Computed values

Calculations on CsCl-type AgBr (Pm$\bar{3}$m) (compare: structure) with RPBE against the same structure yield a RPBE energy relative to the lower-energy structure reported for its trial of 191 meV/atom.